First-principles data

We ran DFT (PBE) on Li4MoO4 (space group I4/m, No. 87) (remark: another spin order may be lower) and found that its net magnetic moment per formula unit is 0.61 μB.

When SrNb2O6 (space group Amm2, No. 38) is calculated with r2SCAN meta-GGA, the net magnetic moment per formula unit is 0.00 μB.